Calculated properties

According to DD-RSH-CAM, NaC₂Se₂ (C2/m, no. 12) has a calculated band-gap energy of 1.77 eV. At the r2SCAN meta-GGA level, Rb2CaH4 (I4/mmm) shows a fixed-lattice el-ph contribution to dE_g/dT at room temperature of -0.62 meV/K, an electron-phonon zero-point renormalization of the band gap (fixed lattice) of -690 meV and a phonon-induced band gap shift at room temperature (fixed lattice, including zero-point motion) of -794 meV.